{"compound": "ordered CrAl0.5Ga0.5O3", "space_group": "R3, #146", "method": "PET-OMat-S (machine-learned potential)", "remark": "not the ground state", "cell volume V (hexagonal axes) [Å³]": 295.5, "number of atoms in the cell": 30, "volume per atom [Å³]": 9.849}
{"compound": "In4Au8BiSb3", "space_group": "Fmm2, #42", "method": "r²SCAN", "conventional cell volume [Å³]": 1491, "number of atoms in the cell": 64}
{"compound": "Li7Cu", "space_group": "Fmmm", "method": "GGA-PBEsol", "unit cell volume (32 atoms) [Å³]": 544.0, "volume per atom [Å³]": 17.00}
{"compound": "rocksalt tantalum carbide", "space_group": "Fm-3m, #225", "method": "r²SCAN", "unit cell volume [Å³]": 88.88, "number of atoms in the cell": 8, "volume per atom [Å³]": 11.11}